Task: estimate the r²SCAN+rVV10 result for monoclinic C10H8Cl2N2OPb (space group C2).
Answer: energy of formation -0.2 eV per atom

Q: What does r2SCAN give for monoclinic indium nitrate (space group Cc)?
A: The energy of formation is -0.5 eV per atom.
In the lab, In(NO3)3 (phase not stated) shows a formation enthalpy of -632 kJ/mol (298.15 K).

Q: What does PBEsol give for monoclinic Ti2In2O7 (space group C2/m)?
A: The energy of formation is -2.4 eV per atom.

Q: What does PBEsol give for tetragonal W2SrBaO8 (space group I-4)?
A: The energy of formation is -2.7 eV per atom.

Q: What does r2SCAN give for trigonal Al3PAs2 (space group P3m1)?
A: The energy of formation is -0.7 eV per atom.

Task: estimate the optPBE-vdW result for monoclinic Pt8SbP2 (space group C2/m).
Answer: energy of formation -0.2 eV per atom

Task: estimate the PBEsol result for monoclinic Zn2SrK2SeS3 (space group Cm).
Answer: energy of formation -1.2 eV per atom

Q: What does r²SCAN+rVV10 give for monoclinic UBa2K2Se6 (space group C2/m)?
A: The energy of formation is -1.7 eV per atom.

Q: What does r2SCAN give for rhombohedral Pd15La4Na (space group R3m)?
A: The energy of formation is -0.7 eV per atom.

Q: What does r2SCAN give for monoclinic TiRbCsO3 (space group C2/c)?
A: The energy of formation is -2.6 eV per atom.

Q: What does LDA give for marcasite-type osmium diphosphide (remark: doubtful: it includes the strain energy of another functional's geometry)?
A: The energy of formation is -0.6 eV per atom.
As measured, OsP2 (Pnnm) has a formation enthalpy of -31.5 kcal/mol (298 K).

Q: What does r2SCAN give for Co2SnGe (space group P21/c)?
A: The energy of formation is 0.0 eV per atom.